DFT results

Compound & Space group & Method & Result \\
\hline
disilicon dinitride oxide & No. 36 & SCAN & elastic stiffness constant C$_{33}$ 346 GPa; elastic stiffness constant C$_{44}$ 147 GPa; elastic stiffness constant C$_{66}$ 79.8 GPa \\
cerous phosphate & No. 14 & RPBE & elastic stiffness constant C$_{33}$ 96.1 GPa; elastic stiffness constant C$_{44}$ 40.4 GPa; elastic stiffness constant C$_{66}$ 40.4 GPa \\
PbFeO(BO$_{3}$) & No. 62 & BEEF-vdW & elastic stiffness constant C$_{33}$ 110 GPa; elastic stiffness constant C$_{44}$ 56.8 GPa; elastic stiffness constant C$_{66}$ 30.4 GPa \\
Ca2PtGaN & P4/mmm & hybrid DFT (HSE06) & elastic stiffness constant C$_{33}$ 183.6 GPa; elastic stiffness constant C$_{44}$ 47.26 GPa; Poisson's ratio ν$_{H}$ in the Hill approximation 0.304; polycrystalline longitudinal sound velocity 4.396 km s⁻¹; polycrystalline shear wave velocity 2.334 km s⁻¹; Debye temperature from elastic constants 290.7 K \\